Compound & Symmetry & Functional & Surface oxygen vacancy formation energy [eV] \\
\hline
orthorhombic CaZnGeO₄ & #62 & r2SCAN+U & 3.46 \\